At the r²SCAN level, CuNiO2 (space group #47) (remark: another spin order may be lower) shows a total spin moment per formula unit of 0.93 μB.

According to r²SCAN, bismuth magnesium titanate (space group #14) has a total magnetic moment of 0.00 μB per formula unit.

According to GGA-PBEsol, dihafnium nitride (space group #164) has a total magnetic moment of 0.00 μB per formula unit.

According to r²SCAN, RbZr2NiIr3PdAl2As2 (space group P3m1) has a magnetic moment of 0.00 μB/formula unit.

At the optB88-vdW level, cobalt aluminate (space group #227) (remark: not the ground state) shows a net magnetic moment of 3.00 μB/formula unit.

At the r2SCAN+rVV10 level, ZnHfTe (space group #129) shows a magnetic moment of 0.23 μB/formula unit.

According to r2SCAN+rVV10, HgAlI4 (space group #2) has a total magnetic moment of 0.00 μB per formula unit.

According to HSE, copper(II) hexafluorotitanate (space group #87) (remark: another spin order may be lower) has a total magnetization per formula unit of 1.00 Bohr magnetons.

According to r²SCAN, Eu3GaO6 (space group #36) has a total magnetic moment of 18.0 μB/formula unit.

According to r2SCAN0, cubic magnesium hexafluorozirconate has a total magnetic moment per formula unit of 0.00 μB.

According to r2SCAN+U, YMnTeO6 (space group #15) has a total magnetic moment per formula unit of 0.00 μB.

At the r2SCAN+rVV10 level, La4Be5B11O27F (space group #1) shows a total magnetic moment of 0.00 μB/formula unit.

At the HSE level, thortveitite-type Cd2As2O7 (space group C2/m) shows a magnetic moment of 0.00 μB/formula unit.

At the r²SCAN level, NaLi2Ba4AgB4S12 (space group #4) shows a total magnetic moment of 0.00 μB per formula unit.

At the GGA-PBE level, CsCl-type cobalt monosilicide (space group #221) shows a total magnetic moment of 0.55 μB per formula unit.

According to r²SCAN, Al5P3Te3 (space group #9) has a magnetic moment per formula unit of 0.00 μB.

At the r²SCAN level, LaScRuO6 (space group #149) shows a magnetic moment per formula unit of 2.00 μB.

According to r²SCAN, Na2Pd4GeSb (space group Pmn21) has a total magnetic moment per formula unit of 0.00 μB.

According to HSE, Ba2TbGaSe5 (space group #36) (remark: 4f moments left out) has a magnetic moment per formula unit of 0.00 μB.

At the r²SCAN level, ZrSn2 (space group #70) shows a total magnetic moment of 0.00 μB per formula unit.

According to r2SCAN+rVV10, 6R-tantalum disulfide (space group #160) (remark: the magnetic order is undecided) has a net magnetic moment of 0.00 μB/formula unit.

At the r2SCAN+rVV10 level, InAlF4 (space group P4/mbm) shows a magnetic moment of 0.00 μB per formula unit.

At the HSE level, Ba2SrMnSO5 (space group #107) (remark: another spin order may be lower) shows a net moment of 1.0 μB/formula unit.

According to GGA-PBE, Cs2CuF4 (space group #139) (remark: doubtful: the cells may be in different spin or electronic states, so their differences needn't come from the stated change; other calculations of this phase find no net moment) has a total spin moment of 1.00 μB per formula unit.